Simulation summary

- Ba2YFe3O8 (P4/mmm): r2SCAN+U electron density of states mass 2.8 m_e, effective density of conduction states at 300 K 1.2e+20 per cm³, distance to the next conduction band of its spin 0.20 eV, hole mass 0.70 m_e, hole density of states mass 2.2 m_e, effective density of valence states at 300 K 8.5e+19 per cm³
- Sc2ZrGaC (P4/mmm): r²SCAN width of hyperbolic range 0.05 eV, mean interband ε2 from 800 to 2500 nm 4.6